HSE06 gives Co3PtCu8Al2 (space group Pm, No. 6) (remark: doubtful: the cell isn't fully relaxed) a conventional cell volume (Z = 1) of 179.9 Å³.
SevenNet-0 (machine-learned potential) predicts that Hf3ZrN3 (space group R3m) has a conventional cell volume (hexagonal axes) of 283.3 Å³ and a number of formula units Z of 3.
PBEsol predicts that CoNiGeSi (space group P4mm, No. 99) has a conventional cell volume (Z = 1) of 47.57 Å³.
PBEsol gives WCoSi4 (space group P4/mmm, No. 123) a conventional cell volume (6 atoms) of 83.36 Å³ and a volume per atom of 13.89 Å³.
r2SCAN predicts that CsTl2F3 (space group P31) has a conventional cell volume (Z = 3) of 465.3 Å³.
PBEsol gives Na2TiWN4 (space group I-4, No. 82) a conventional cell volume (Z = 2) of 234.9 Å³.
LDA gives In2Al2As3P (space group Amm2, No. 38) a conventional cell volume of 386.1 Å³ and a number of formula units Z of 2.
rev-vdW-DF2 gives HfZrTi2S4Se4 (space group C2/m, No. 12) a conventional cell volume of 521.6 Å³ and a number of formula units Z of 2.
PBE predicts that Ta2Si (space group I4/mcm) has a conventional cell volume of 193.9 Å³, a number of formula units Z of 4 and a volume per atom of 16.16 Å³.
r2SCAN predicts that TiNb2MoAs4 (space group Pm, No. 6) has a conventional cell volume of 139.1 Å³ and a number of atoms in the cell of 8.
r2SCAN gives β-Ti3Au (space group Pm-3n) a conventional cell volume (8 atoms) of 131.7 Å³.
PBEsol predicts that Ti (space group Fm-3m) has a conventional cell volume of 66.77 Å³ and a number of atoms in the cell of 4.
PET-MAD-S 1.6 (machine-learned potential) predicts that Sn4Se3Te (space group R-3m, No. 166) has a conventional cell volume (hexagonal axes) of 687.8 Å³ and a number of formula units Z of 3.
PET-OMat-S (machine-learned potential) predicts that MgSc2SnN4 (space group I-42m) has a conventional cell volume (16 atoms) of 233.3 Å³.
PET-MAD-S 1.6 (machine-learned potential) gives ordered Na1.5Li1.5P (space group P3m1, No. 156) a conventional cell volume of 152.9 Å³, a number of atoms in the cell of 8 and a volume per atom of 19.12 Å³.
PBEsol predicts that BaSrZr2O6 (space group Fm-3m, No. 225) has a conventional cell volume (40 atoms) of 575.4 Å³.
PBEsol predicts that CaNi (space group P63/mmc, No. 194) has a conventional cell volume (Z = 2) of 84.29 Å³.
r2SCAN predicts that MgZnLa2In2 (space group Cmcm, No. 63) has a conventional cell volume of 667.1 Å³ and a number of formula units Z of 4.
SOGGA gives YTlSe2 (space group R-3m, No. 166) a conventional cell volume (hexagonal axes, Z = 3) of 328.3 Å³ and a volume per atom of 27.36 Å³.
MS2 predicts that Al3GaP4 (space group P-43m, No. 215) has a conventional cell volume of 164.5 Å³, a number of formula units Z of 1 and a volume per atom of 20.57 Å³.
SevenNet-l3i5 (machine-learned potential) gives Zr3IrNi2Zn3 (space group P-62m, No. 189) a conventional cell volume of 148.4 Å³ and a number of formula units Z of 1.
r2SCAN gives Mg5Zn (space group P-62m, No. 189) a conventional cell volume of 124.0 Å³, a number of atoms in the cell of 6 and a volume per atom of 20.67 Å³.
PET-MAD-S 1.6 (machine-learned potential) predicts that Fe (space group Fm-3m, No. 225) has a conventional cell volume of 39.26 Å³ and a number of atoms in the cell of 4.
WC gives CdGa4Sb4S (space group R3m, No. 160) a conventional cell volume (hexagonal axes, Z = 3) of 850.2 Å³.